Simulation summary

r²SCAN+rVV10 gives tetragonal ordered Hg0.25Cd0.75Te [I-42m, No. 121] an incompressibility of 43 GPa.

r²SCAN+rVV10 gives tetragonal copper cobalt indium sulfide (Cu11CoIn4S16) [P-4m2, No. 115] a width of the hyperbolic energy window of 0.00 eV, a CIE 1976 a,b chroma of 3, a CIELAB L* of 44, an a* (CIE 1976 L*a*b*) of 0.00, a colour coordinate b* of -3 and a lowest plasma energy ħω_p over all polarisations of 1.67 eV.

r²SCAN gives the 99Ru Mössbauer spectrum of Hf2Ru3Sb2 [R3m] a site-averaged isomer shift δIS (rel. to Ru metal) of -0.51 mm/s.

r²SCAN predicts that tetragonal Mg4Ag5Al intermetallic [P4/mmm, No. 123] has an elastic constant C11 of 101 GPa, an elastic constant C12 of 63.2 GPa, an elastic constant C13 of 69.7 GPa, an elastic constant C33 of 86.7 GPa, an elastic constant C44 of 59.9 GPa and an elastic constant C66 of 53.2 GPa.